First-principles data

monoclinic SrP4O11 in P2 by r²SCAN -> density 3.04 g/cm³, cohesive energy 5.32 eV/atom
tetragonal Mn3Fe in P4/mmm by r²SCAN -> density 7.00 g/cm³, energy above competing phases 49 meV/atom, cohesive energy 3.54 eV/atom, states at Fermi level 0.44 per eV per atom